{"formula": "MgCaO2", "sg": "No. 59", "xc": "r2SCAN", "formation energy [eV atom⁻¹]": -3.04}
{"formula": "Ti2Si2O7(001) slab", "sg": "No. 12", "case": "terminated by Si over O, from the bulk band edges", "xc": "r²SCAN+U", "surface ionization energy [eV]": 5.21}
{"formula": "Al5S6", "sg": "C2/m", "xc": "PET-OMat-S (machine-learned potential)", "wavenumber of the lowest-lying optical phonon at the Brillouin zone centre (negative if imaginary) [1/cm]": 133.6}
{"formula": "TaRu3", "sg": "No. 221", "xc": "r2SCAN", "scattering efficiency of the strongest Raman-active phonon [×10⁻⁹ per cm per sr]": 0, "differential Raman cross section per unit volume summed over all lines [×10⁻⁹ per cm per sr]": 0}